Computed values

With PBEsol, we obtain for ordered Ge0.4Si0.6 (space group R3m, #160) a unit cell volume (hexagonal axes, 30 atoms) of 631.2 Å³.

With PET-OMat-S (machine-learned potential), we obtain for La4NiAl3 (space group Pmm2, #25) a unit cell volume of 220.2 Å³ and a number of formula units Z of 1.

Calculations on MgS (space group F-43m, #216) with PBE yield a unit cell volume of 184.5 Å³ and a number of atoms in the cell of 8.

With r2SCAN, we obtain for Ir2Ga3 (space group Pbcn, #60) a unit cell volume (40 atoms) of 622.0 Å³.

With r2SCAN, we obtain for BiPO4 (space group P4/nbm, #125) a unit cell volume of 141.6 Å³ and a number of atoms in the cell of 12.

With r2SCAN, we obtain for Ba2Zn4AlSn3 (space group P-4m2, #115) a unit cell volume of 246.5 Å³ and a number of formula units Z of 1.

With LDA, we obtain for C18H10F6 (space group P-1) a unit cell volume of 313.0 Å³ and a number of formula units Z of 1.

Calculations on Rb2LiBiF6 (space group Fm-3m, #225) with r2SCAN yield a unit cell volume of 650.6 Å³, a number of formula units Z of 4 and a volume per atom of 16.27 Å³.

Calculations on Hf2ZrPbB5 (space group P-6m2, #187) with r2SCAN yield a unit cell volume of 226.8 Å³, a number of atoms in the cell of 18 and a volume per atom of 12.60 Å³.

Calculations on SnIrS4 (space group P-1, #2) with r²SCAN+rVV10 yield a unit cell volume (12 atoms) of 250.2 Å³.

Calculations on Ba6Pd2Ga (space group Fmmm, #69) with r²SCAN+rVV10 yield a unit cell volume of 1445 Å³ and a number of formula units Z of 4.

With r²SCAN+D4, we obtain for chalcostibite CuSbS2 a unit cell volume (16 atoms) of 329.0 Å³ and a volume per atom of 20.56 Å³.

With LDA, we obtain for ZnSn2Se3 (space group I4/mmm) a unit cell volume (Z = 2) of 280.6 Å³.

Calculations on WMnFe4 (space group P63mc) with PBEsol yield a unit cell volume (12 atoms) of 136.0 Å³.

With PET-OMat-S (machine-learned potential), we obtain for Cu2AuGaSe4 (space group I-42m, #121) a unit cell volume of 366.9 Å³ and a number of formula units Z of 2.

Calculations on TaNb2N3 (space group P-62m) with r2SCAN yield a unit cell volume (Z = 1) of 68.70 Å³ and a volume per atom of 11.45 Å³.

With PBEsol, we obtain for BaPbSn2O6 (space group Pmm2, #25) a unit cell volume of 144.3 Å³ and a number of formula units Z of 1.

With r2SCAN, we obtain for Ca2Cu5N3 (space group Pmm2, #25) a unit cell volume (Z = 8) of 1183 Å³ and a volume per atom of 14.79 Å³.

Calculations on La2Si2O7 (space group Fd-3m) with PBE yield a unit cell volume (Z = 8) of 1021 Å³.

With r2SCAN, we obtain for SbS2 (space group C2/m) a unit cell volume (Z = 4) of 337.7 Å³.

With r2SCAN, we obtain for BaPt2Cd4 (space group P42/mnm, #136) a unit cell volume (14 atoms) of 317.5 Å³.

Calculations on ordered Hf0.125Ti0.875O2 (space group P-42m, #111) with r2SCAN yield a unit cell volume of 281.5 Å³ and a number of atoms in the cell of 24.

Calculations on CrSn3P4 (space group P3) with r²SCAN+rVV10 yield a unit cell volume of 535.2 Å³ and a number of atoms in the cell of 24.

With MS1, we obtain for BaMg2O3 (space group Immm, #71) a unit cell volume of 159.8 Å³ and a number of atoms in the cell of 12.

Calculations on Ag2Cu3Al3 (space group C2/m, #12) with r2SCAN yield a unit cell volume of 227.9 Å³ and a number of atoms in the cell of 16.

With HSE06+D3(BJ), we obtain for PdNiTe4 (space group P2/m, #10) a unit cell volume of 131.4 Å³ and a number of formula units Z of 1.

Calculations on Cu3Ga2(SeO3)6 (space group P21/c, #14) with r2SCAN yield a unit cell volume of 761.0 Å³, a number of formula units Z of 2 and a volume per atom of 13.12 Å³.

Calculations on C10H12N2 (space group P-1, #2) with r²SCAN+D3(BJ) (remark: doubtful: two programs disagree under rVV10) yield a unit cell volume (Z = 2) of 410.0 Å³.

Calculations on Ni2CuAl3 (space group P2/m, #10) with PBEsol yield a unit cell volume of 72.36 Å³ and a number of formula units Z of 1.

With r2SCAN, we obtain for Zr2SnC MAX phase a unit cell volume of 144.6 Å³ and a number of formula units Z of 2.

With MACE-MPA-0 (machine-learned potential), we obtain for SrAsH (space group R3m, #160) a unit cell volume (hexagonal axes) of 203.0 Å³ and a number of formula units Z of 3.

Calculations on LaB3O6 (space group Pca21) with r2SCAN yield a unit cell volume (40 atoms) of 357.6 Å³.